First-principles data

formula & functional & HSE06 maximum zone-center phonon frequency without the non-analytical term correction [cm^-1] & integrated molar absorption coefficient of the strongest IR line at the HSE06 level [km/mol per formula unit] & HSE06 total integrated infrared absorption intensity per unit volume [km/mol per Å³] & fraction of the total IR intensity in the strongest line (HSE06) [%] & HSE06 frequency of the most intense IR mode [cm^-1] \\
\hline
NaCl-type barium polonide & DFT-HSE06 & 80 & 224 & 2.42 & 100 & 80 \\